Calculated properties

Calculations on CdHfN₂ [P3m1, No. 156] with r²SCAN+rVV10 yield a volume of the unit cell of 54.08 Å³ and a number of atoms in the cell of 4. Calculations on Au₂SbS₂ [C2/m, No. 12] with DFT-r2SCAN yield a cell volume of 509.0 Å³ and a number of atoms in the cell of 20. With MACE-MPA-0 (machine-learned potential), we obtain for Zr4AlN3 [P63/mmc] a volume of the conventional unit cell of 230.3 Å³ and a number of formula units Z of 2. Calculations on Ag8SF6 [R-3] with PET-MAD-S 1.6 (machine-learned potential) yield a volume of the unit cell (hexagonal axes, Z = 3) of 722.2 Å³ and a volume per atom of 16.05 Å³. With LAK, we obtain for hexagonal Na3Sb [P63/mmc] a cell volume of 233.2 Å³ and a number of atoms in the cell of 8. Calculations on Sr₃CaTl₂N₂ [Amm2, No. 38] with rev-vdW-DF2 yield a volume of the conventional unit cell (16 atoms) of 399.2 Å³ and a volume per atom of 24.95 Å³. With PET-OMat-S (machine-learned potential), we obtain for W2MoNi [Fm-3m] a conventional cell volume (16 atoms) of 238.2 Å³. Calculations on MgYPt₄ [F4̄3m, No. 216] with PET-OMat-S (machine-learned potential) yield a unit cell volume (Z = 4) of 436.2 Å³. Calculations on ordered Cd₀.₂₅Zn₀.₇₅O [P4̄m2, No. 115] with PET-OMat-S (machine-learned potential) yield a volume of the conventional unit cell (8 atoms) of 107.4 Å³. With rVV10, we obtain for AuGaTe₂ [P1, No. 1] a cell volume (8 atoms) of 244.0 Å³ and a volume per atom of 30.50 Å³. Calculations on ordered Hf₀.₂₅Ti₀.₇₅ [Imm2, No. 44] with DFT-PBEsol yield a unit-cell volume of 144.1 Å³ and a number of atoms in the cell of 8. Calculations on WNbSi₄ [P4/nmm, No. 129] with DFT (LDA) yield a unit-cell volume of 165.3 Å³ and a number of atoms in the cell of 12. With SevenNet-0 (machine-learned potential), we obtain for BaCa₂RuFe₂O₉ [P3m1, No. 156] a conventional cell volume (15 atoms) of 187.9 Å³. With r²SCAN+SOC, we obtain for Cs2CuYBr6 [Fm-3m] a conventional cell volume (40 atoms) of 1321 Å³. With MACE-MPA-0 (machine-learned potential), we obtain for MgPd₂Ag₆ [C2/m, No. 12] a conventional cell volume of 311.5 Å³ and a number of atoms in the cell of 18. With r²SCAN+rVV10, we obtain for Li7BiS2 [Pnma] a unit cell volume (40 atoms) of 672.4 Å³ and a volume per atom of 16.81 Å³. With MACE-MPA-0 (machine-learned potential), we obtain for NaCuGa₂O₄ [P6̄m2, No. 187] a conventional cell volume of 96.40 Å³ and a number of formula units Z of 1. Calculations on MgZn₄Se₃Te₂ [R3m, No. 160] with N12 yield a unit-cell volume (hexagonal axes) of 765.4 Å³, a number of formula units Z of 3 and a volume per atom of 25.51 Å³. With GFN1-xTB (tight binding), we obtain for InGa2As3 [I-4m2] a unit cell volume of 294.4 Å³, a number of atoms in the cell of 12 and a volume per atom of 24.54 Å³. Calculations on double perovskite Ba₂CdWO₆ with DFT-r2SCAN yield a cell volume (Z = 4) of 585.2 Å³. With PET-OMat-S (machine-learned potential), we obtain for ordered Sn₀.₅Si₀.₅O₂ [Cmmm, No. 65] a unit cell volume of 122.6 Å³, a number of atoms in the cell of 12 and a volume per atom of 10.22 Å³. With optB88-vdW, we obtain for cobalt metal (Co) [I4/mmm, No. 139] a unit cell volume of 21.87 Å³, a number of atoms in the cell of 2 and a volume per atom of 10.93 Å³. With DFT-r2SCAN, we obtain for SrAgCu₂ [R3̄m, No. 166] a unit cell volume (hexagonal axes) of 260.7 Å³ and a number of atoms in the cell of 12. With DFT-r2SCAN, we obtain for Nd₂Zn₆Ge₃ [P6̄2m, No. 189] a conventional cell volume (11 atoms) of 204.1 Å³ and a volume per atom of 18.55 Å³. Calculations on MnFeNi [I4mm, No. 107] with MEAM (force field) yield a unit cell volume (6 atoms) of 70.65 Å³. With DFT-r2SCAN, we obtain for Ti6InSb [Amm2] a cell volume V (Z = 2) of 287.5 Å³ and a volume per atom of 17.97 Å³. Calculations on Hg₂Mg₅ZnS₄Se₄ [Imm2, No. 44] with DFT-PBEsol yield a unit cell volume (32 atoms) of 783.5 Å³. With DFT-r2SCAN, we obtain for YU₂S₂ [R3̄m, No. 166] a unit cell volume (hexagonal axes) of 297.9 Å³, a number of atoms in the cell of 15 and a volume per atom of 19.86 Å³. Calculations on ZrNb₃MoN₅ [Imm2, No. 44] with DFT-PBEsol yield a unit cell volume of 213.3 Å³, a number of atoms in the cell of 20 and a volume per atom of 10.66 Å³. With DFT-r2SCAN, we obtain for NiCu₆Sn [Pmma, No. 51] a volume of the conventional unit cell of 1046 Å³, a number of formula units Z of 10 and a volume per atom of 13.07 Å³. Calculations on BiNbSb₂Te₆ [P3̄m1, No. 164] with r²SCAN+rVV10 yield a unit-cell volume of 312.7 Å³, a number of atoms in the cell of 10 and a volume per atom of 31.27 Å³. With DFT-PBE, we obtain for H2PbNi2As2O10 [C2/m] (remark: not the ground state) a volume of the unit cell (Z = 2) of 393.6 Å³.